Simulation summary

r2SCAN run on Mg2In5Ga [Cmcm] finished: colour CIELAB (L*) = 95, colour CIELAB (a*) = 0.00, colour CIELAB (b*) = 0.00, colour CIELAB (C*) = 0.00
r2SCAN run on AgMg₂AlS₄ [#121] finished: vibrational free energy (50 K) = 44 meV/atom, vibrational free energy (100 K) = 41 meV/atom, vibrational free energy (200 K) = 25 meV/atom, vibrational free energy (298 K) = 1 meV/atom, vibrational free energy (600 K) = -115 meV/atom, vibrational free energy (1000 K) = -327 meV/atom
r²SCAN+U+rVV10 run on Cs₃NiBr₅ [#12] finished: energy of formation = -1.58 eV per atom
r²SCAN with spin–orbit coupling run on W₇MoSe₁₆ [#187], conduction electrons (remark: The undoped crystal's own electrons and holes change the coefficient by 10 μV/K or more up to 10¹⁸ per cm³ at 900 K, and the second set's often at heavier doping and lower temperature too. Those values hang on the gap, and on giving electrons and holes the same relaxation time. r2SCAN usually makes a gap too narrow. HSE06 gives these bands a gap of 1.40 eV) finished: highest power factor over relaxation time (300 K) = 16 ×10¹⁰ W/(m K² s), highest power factor over relaxation time (600 K) = 46 ×10¹⁰ W/(m K² s), highest power factor over relaxation time (900 K) = 73 ×10¹⁰ W/(m K² s)
r2SCAN run on ScRuAl₄ [#51] finished: field gradient Vzz (Sc) = -3.26 ×10²¹ V/m², field gradient's asymmetry (Sc) = 0.92, quadrupole coupling size (Sc) = 17.3 MHz, highest NQR line (Sc) = 3.38 MHz, field gradient Vzz (Ru) = -2.18 ×10²¹ V/m², field gradient's asymmetry (Ru) = 0.63
r²SCAN-L run on V₅Ru₃ [#123] finished: volume = 13.4 Å³ per atom
r2SCAN run on Mg₅NiAg₄ [#123] finished: states at the Fermi level per eV per atom of its element (Ni 3d) = 0.73, states at the Fermi level per eV per atom of its element (Ag 4d) = 0.028
r2SCAN run on NaCuC2 [P4/mmm], -1% uniaxial strain along [100] finished: volume = 16.9 Å³ per atom